NpIn₃ intermetallic [Pm3̄m]
functional: r2SCAN
ħω of the lowest plasmon: 12.40 eV
plasmonic figure of merit −ε′/ε″ at 633 nm: 0.42
total solar absorptance of an opaque surface: 34 %
luminous transmittance T_lum for a 10 nm thin film: 19 %
mean ε2 over 800–2500 nm (interband only, no Drude term): 43